DFT results

LuBi$_2$O$_4$Br in P4/mmm; r2SCAN; effective mass of electrons: 0.27 mₑ
HfZr2N in Cmc21; r2SCAN; Eliashberg coupling constant λ: 0.32; relative contribution of the three lowest phonon branches to λ: 17 %; critical temperature for superconductivity: 0.00 K; anisotropic superconducting transition temperature: 0.00 K; electronic specific heat coefficient γ including electron-phonon enhancement: 7.3 mJ/(K² mol of formula units); density of states at the Fermi level for both spins: 0.59 per eV per atom
In2O3 in Cmc21; LDA; effective mass of electrons: 0.27 mₑ; vs lab value: In2O3 (Ia-3): electron mass 0.3 m_e (density-of-states)
tapiolite FeTa$_2$O$_6$; r2SCAN; ΔE$_f$: -2.74 eV/atom
Mg$_3$Ni$_3$MnO$_8$ in R$\bar{3}$m; r²SCAN+U; net spin moment: 0.00 μB per atom
Ba$_3$NpNb$_2$O$_9$ in P$\bar{3}$m1; r2SCAN; volume: 14.9 A^3/atom
Si$_5$O(PO$_4$)$_6$ in R$\bar{3}$, F atom occupying an O lattice site (F$_\text{O}$), 18f site at (0.06, 0.21, 0.96); r²SCAN with HSE06 band edges; (+1/-1) CTL above the VBM: 4.83 eV; (+1/-1) CTL below the CBM: 3.01 eV
C9H14N4O4 in P21; HSE06; calculated E$_{gap}$: 4.62 eV
4H-SiC, F-Mg pair (F$_\text{i}$–Mg$_\text{Si}$); r2SCAN; binding energy ((Mg$_\text{Si}$–F$_\text{i}$)[+1] formed from Mg$_\text{Si}$[0] + F$_\text{i}$[+1], energy cost of separating the pair): 1.99 eV; binding energy ((Mg$_\text{Si}$–F$_\text{i}$)[0] formed from Mg$_\text{Si}$[-1] + F$_\text{i}$[+1], energy cost of separating the pair): 2.21 eV; binding energy ((Mg$_\text{Si}$–F$_\text{i}$)[-1] formed from Mg$_\text{Si}$[-2] + F$_\text{i}$[+1], energy cost of separating the pair): 2.27 eV; binding energy ((Mg$_\text{Si}$–F$_\text{i}$)[-3] formed from Mg$_\text{Si}$[-2] + F$_\text{i}$[-1], energy cost of separating the pair): -0.40 eV
NiSc$_2$O$_5$ in P2$_1$/m; r²SCAN+U; maximum local magnetic moment: 1.17 Bohr magnetons; magnetic polarization J: 0.00 T; energy of the lowest non-ferromagnetic order relative to the ferromagnetic state: -52 meV per magnetic atom
Li$_2$CdUSe$_4$ in P2/m; r2SCAN; electron density-of-states effective mass: 3.7 mₑ; conduction band effective density of states N$_c$ at 300 K: 1.8e+20 cm⁻³; energy of the next same-spin conduction band above the lowest conduction band: 0.19 eV; energy separation to the opposite-spin conduction band minimum: 0.88 eV; hole mass: 1.6 mₑ; density of states effective mass of holes: 3.1 mₑ
P213 PdGa(100) on I-42d ZnSiAs2(100); r²SCAN+rVV10; minimum interfacial distance: 2.36 angstrom; interfacial dipole: -0.263 eV
Ru$_3$Ir$_4$ in I4/mmm; MACE-MPA-0 (machine-learned potential); ΔE$_f$: -0.01 eV/atom
alpha-MnS; r²SCAN+D4; calculated smallest direct gap: 2.10 eV
SrAg2F8 in I422, electrons; r²SCAN + spin-orbit coupling; maximum power factor per unit relaxation time (PF/τ) at 300 K: 10 ×10¹⁰ W/(m K² s); maximum power factor per unit relaxation time (PF/τ) at 600 K: 11 ×10¹⁰ W/(m K² s); maximum power factor per unit relaxation time (PF/τ) at 900 K: 9.0 ×10¹⁰ W/(m K² s)
CaCrIn$_5$ in P4/mmm; r2SCAN; width of the hyperbolic frequency range: 0.00 eV; absorptive part ε$_2$ of the interband dielectric function averaged from 800 to 2500 nm: 50
Mg$_2$LaNi$_9$ in R$\bar{3}$m, neutral Ni vacancy (V$_\text{Ni}$) (site 1 of 3), 36-atom supercell; HSE06; average DOS within approximately ±0.4 eV of the Fermi level: 0.277 states/eV per atom; degree of spin polarisation around E$_F$: -5.00 %; cell spin magnetic moment: 10.88 Bohr magnetons; largest local spin magnetic moment μ$_{spin}$: 0.769 Bohr magnetons
La4Bi3N2 in C2/m; r²SCAN+rVV10; V$_{zz}$(N): -1.40 ×10²¹ V/m²; quadrupole asymmetry parameter for nitrogen: 0.68; absolute value of the nuclear quadrupole coupling constant of nitrogen: 0.692 MHz; highest pure quadrupole resonance frequency of nitrogen: 0.637 MHz
NbGa$_2$Al in I$\bar{4}$m2; r2SCAN; volume: 15.7 A^3/atom
ordered Ba$_{0.5}$Sr$_{0.5}$TiO$_3$ in P4/mmm, +0.8% biaxial strain parallel to (001); PBEsol; E$_{strained}$ − E$_{unstrained}$: 1.600 meV atom⁻¹; average in-plane stress (σ$_{xx}$ + σ$_{yy}$)/2 (tensile > 0): 2.855 GPa
BaPb$_3$O$_4$ in P$\bar{6}$2c; r2SCAN; distance to the convex hull: 0.0 meV atom⁻¹; cohesive energy: 4.41 eV/atom; density: 8.13 g/cm^3; spin-orbit-corrected formation energy per atom: -1.606 eV/atom
Sn$_3$Sb in P4/mmm; r²SCAN+rVV10; ΔE$_f$: 0.05 eV/atom
Ba$_3$Pd$_3$Sn in Cmcm; r2SCAN; Ba-5d N(E$_F$) per eV per Ba atom: 0.58; Pd-4d N(E$_F$) per eV per Pd atom: 0.26; Sn-5s N(E$_F$) per eV per Sn atom: 0.046; Sn-5p N(E$_F$) per eV per Sn atom: 0.87
MgAg$_2$Au$_3$ in Cmmm; r2SCAN; D(E$_F$) with spin-orbit interaction: 0.28 per eV per atom